## NaLuO2 [C2/c]
r²SCAN results
crystallographic density D<sub>x</sub>: 7.42 g/cm3
formation energy ΔE<sub>cp</sub> relative to the most competing phases: -144 meV atom⁻¹
energy of cohesion: 5.81 eV atom⁻¹

## BeK<sub>4</sub>P<sub>2</sub> [R-3m]
GGA-PBEsol results
remark: without LO-TO splitting
highest optical phonon frequency at Γ: 859 cm⁻¹